L12 Ni3Pt (Pm-3m); TPSS; cell volume (4 atoms) 47.48 Å³
ZrRhBi (F-43m); r²SCAN+rVV10; cell volume 260.2 Å³; number of atoms in the cell 12
InBeP (P4/nmm); PET-OMat-S (machine-learned potential); cell volume (6 atoms) 114.5 Å³
C$_6$H$_{11}$F$_6$N$_2$P (P2$_1$/c, No. 14); HSE06+D3(BJ); cell volume 1009 Å³; number of formula units Z 4
CoNi$_2$Cu$_2$ (R3m, No. 160); DFT (PBE); cell volume (hexagonal axes) 169.2 Å³; number of formula units Z 3
SrCaZnP$_2$ (Cmc2$_1$, No. 36); DFT (r2SCAN); cell volume 467.3 Å³; number of formula units Z 4; volume per atom 23.36 Å³
Rb$_2$CuAuI$_4$Br$_2$ (Fmmm, No. 69); DFT (r2SCAN); cell volume 1490 Å³; number of formula units Z 4; volume per atom 37.25 Å³
AlBN2 (Cm); CHGNet 0.3.0 (machine-learned potential); cell volume (Z = 4) 140.7 Å³; volume per atom 8.791 Å³
La2WO6 (P212121); DFT (r2SCAN); cell volume 535.0 Å³; number of formula units Z 4; volume per atom 14.86 Å³
Cs2WO4 (Pnma); hybrid DFT (HSE06); cell volume (Z = 4) 686.3 Å³; volume per atom 24.51 Å³
VCo (Pm-3m); TM; cell volume 23.84 Å³; number of formula units Z 1; volume per atom 11.92 Å³
In$_4$Ga$_3$Sb$_7$ (R3m, No. 160); DFT (PBE); cell volume (hexagonal axes) 1418 Å³; number of atoms in the cell 42